Simulation summary

compound	symmetry	case	theory	remark	result
MgCd₂Zn₂Te₅	Imm2, no. 44	-	SevenNet-l3i5 (machine-learned potential)	-	min. optical phonon freq. at Γ (imag. as negative) 30.87 1/cm
ordered Nb₀.₅Ta₀.₅Ru	Fm3̄m, no. 225	-	PET-OMAD-S (machine-learned potential)	-	min. optical phonon freq. at Γ (imag. as negative) 133.1 1/cm
TaWMoRu	F4̄3m, no. 216	-	MACE-MPA-0 (machine-learned potential)	-	min. optical phonon freq. at Γ (imag. as negative) 125.2 1/cm
zinc-blende aluminum phosphide	-	under biaxial strain of +1.6% in the (110) plane, other dimensions fixed	PBEsol	-	min. optical phonon freq. at Γ (imag. as negative) 414.6 1/cm
δ-titanium hydride	-	at p = 4 GPa	PBE	-	min. optical phonon freq. at Γ (imag. as negative) 1150 1/cm
Li₂RuSb₂	Cmcm, no. 63	-	LDA	-	min. optical phonon freq. at Γ (imag. as negative) -46.90 1/cm
SrCu₂O₂	I4₁/amd, no. 141	(001) plane strained biaxially by -1.6%	PBE	-	min. optical phonon freq. at Γ (imag. as negative) 55.81 1/cm; ε_∞ (isotropic average) 5.952; mean long-wavelength refractive index 2.440
NiAs-type scandium monotelluride	P6₃/mmc, no. 194	-2.4% [0001] uniaxial strain	r2SCAN	-	min. optical phonon freq. at Γ (imag. as negative) 121.7 1/cm
HfNbC	R3m, no. 160	-	PBEsol	-	min. optical phonon freq. at Γ (imag. as negative) 159.4 1/cm
ScAlN2	P-4m2	-	PBE	-	min. optical phonon freq. at Γ (imag. as negative) 269.9 1/cm
Ru₃Cu	P6̄m2, no. 187	-	PBE	-	min. optical phonon freq. at Γ (imag. as negative) 99.02 1/cm
ordered MoAs₀.₅Sb₀.₅	P6̄m2, no. 187	-	PBEsol	-	min. optical phonon freq. at Γ (imag. as negative) 156.1 1/cm; phonon contribution to the basal-plane electrical resistivity at 300 K 23.80 μΩ cm; c-axis resistivity due to electron-phonon scattering at 300 K 17.62 μΩ cm; λ_ep 0.334; average distance an electron travels between collisions at 300 K 5.895 nm
Ti₂NbVN₄	Cmmm, no. 65	-	PET-MAD-S 1.6 (machine-learned potential)	-	min. optical phonon freq. at Γ (imag. as negative) -203.6 1/cm
cubic sodium selenoantimonate	I4̄3m, no. 217	(001) plane strained biaxially by +1%	PBEsol	-	min. optical phonon freq. at Γ (imag. as negative) 56.87 1/cm
NaNbSe₂	P6₃/mmc, no. 194	(0001) plane strained biaxially by +1.2%	PBEsol	-	min. optical phonon freq. at Γ (imag. as negative) 40.00 1/cm
ordered ZnSe₀.₅Te₀.₅	P4̄m2, no. 115	+2% [001] uniaxial strain	PBEsol	-	min. optical phonon freq. at Γ (imag. as negative) 60.71 1/cm; κ_l,avg (300 K) 12.08 W m⁻¹ K⁻¹; κ_L perpendicular to c at 300 K 12.18 W m⁻¹ K⁻¹; lattice thermal conductivity parallel to c (300 K) 11.88 W m⁻¹ K⁻¹; isotopically pure lattice thermal conductivity κ_pure at 300 K, averaged over x, y and z 12.54 W m⁻¹ K⁻¹
AuCu3-type LaPd₃	-	-	r2SCAN	-	min. optical phonon freq. at Γ (imag. as negative) 94.63 1/cm
ordered Mg₀.₅Zn₀.₅O	R3̄m, no. 166	+0.8% [11̄00] uniaxial strain	PBEsol	-	min. optical phonon freq. at Γ (imag. as negative) 155.9 1/cm
HfZr₂N₃	I4/mmm, no. 139	-	r2SCAN	-	min. optical phonon freq. at Γ (imag. as negative) 143.0 1/cm
SiRuGe	P4/nmm, no. 129	-	PET-MAD-S 1.6 (machine-learned potential)	-	min. optical phonon freq. at Γ (imag. as negative) 102.6 1/cm
TaNbO4	Cmmm	-	PET-OMat-S (machine-learned potential)	-	min. optical phonon freq. at Γ (imag. as negative) 95.27 1/cm
Mn3PtNi8	C2/m	-	MACE-MPA-0 (machine-learned potential)	-	min. optical phonon freq. at Γ (imag. as negative) 102.2 1/cm
ordered W₀.₂₅Mo₀.₇₅S₂	Cm, no. 8	-	GFN1-xTB (tight binding)	doubtful: it relaxed to a cell whose proportions differ from the given one's by over 8%	min. optical phonon freq. at Γ (imag. as negative) 25.62 1/cm
Hf₂Si₂SeS	P4mm, no. 99	-	rev-vdW-DF2	-	min. optical phonon freq. at Γ (imag. as negative) 96.42 1/cm